Within r²SCAN, a (110)-oriented CdZn7Se8 surface (F-43m) is found to have an adsorption energy of intact H2 (r²SCAN) of -0.05 eV.